MnSi2O5 [C2/c] by r2SCAN+U => elastic stiffness constant C11 159 GPa, elastic stiffness constant C12 119 GPa, elastic stiffness constant C13 88.8 GPa, elastic stiffness constant C22 420 GPa, elastic stiffness constant C23 141 GPa, elastic stiffness constant C33 365 GPa